Simulation summary

[r²SCAN] Cs2ThMo3O12 in Pnnm: energy above hull = 0.0 meV/atom, cohesive energy = 5.81 eV/atom, density = 4.65 g/cm³, formation energy with spin-orbit coupling = -2.569 eV/atom; vs experiment: density = 4.727 g/cm³ (single crystal, X-ray density, X-ray structure determination)
[r2SCAN+rVV10] TcCsHCl₆ in Cm: energy above hull = 49 meV/atom, cohesive energy = 3.24 eV/atom, density = 2.96 g/cm³
[r2SCAN+rVV10] Ga₂NaCsI₈ in R3̄: energy above hull = 0.0 meV/atom, cohesive energy = 2.59 eV/atom, density = 4.45 g/cm³, formation energy with spin-orbit coupling = -0.948 eV/atom
[r²SCAN] Sn₃P₂O₈ in P2₁/c: energy above hull = 0.0 meV/atom, cohesive energy = 5.01 eV/atom, density = 4.03 g/cm³, formation energy with spin-orbit coupling = -1.987 eV/atom; vs experiment: Sn3P2O8 (amorphous): density = 3.823 g/cm³ (290 K)
[r2SCAN+rVV10] GeClF in P1: energy above hull = 33 meV/atom, cohesive energy = 3.65 eV/atom, density = 3.28 g/cm³
[r2SCAN+rVV10] TiZnCs₂Se₄ in Fddd: energy above hull = 0.0 meV/atom, cohesive energy = 3.74 eV/atom, density = 4.33 g/cm³
[r2SCAN+rVV10] C₇H₇Cl₂N in P2₁/c: energy above hull = 250 meV/atom, cohesive energy = 4.69 eV/atom, density = 1.62 g/cm³
[r2SCAN+rVV10] C₆H₈N₂ in P2₁/c: energy above hull = 167 meV/atom, cohesive energy = 4.71 eV/atom, density = 1.29 g/cm³